Calculated properties

We ran Boltzmann equation in PET-MAD, on a structure that the potential relaxed and DFT didn't, with Ir's mass set to 103 on CuIrO2 (space group P63/mmc) (temperature: 300, grain: 50, mass of: Ir, mass: 103.0) and found that its average κL at 300 K (MLIP, BTE, one element's mass modified) is 27.54 W/m-K, its maximum directional κ_lat at T = 300 K from the phonon BTE with an ML potential and an artificial mass for one element is 28.69 W/m-K, its smallest eigenvalue of κ_lat (MLIP, phonon BTE, T = 300 K, one element's mass altered) is 25.25 W/m-K, its ratio of maximum to minimum directional lattice thermal conductivity at 300 K from the Boltzmann transport equation with a machine learning potential and a modified atomic mass for one element is 1.14, its average isotopically pure lattice thermal conductivity at 300 K (BTE, machine-learning potential, atomic mass of one element changed) is 27.92 W/m-K and its phonon ⟨Γ/ω⟩ at 300 K (MLIP, BTE, modified mass for one element) is 2.39 %.